{"compound": "Hf3Pd4As4", "space_group": "Immm", "system": "(121) surface, slab: large", "method": "RPBE", "adsorption energy of H by RPBE [eV]": -0.015}
{"compound": "(2-1-12) RhTi3Se6 surface", "space_group": "P-31m, no. 162", "method": "RPBE", "adsorption energy of H by RPBE [eV]": -0.09}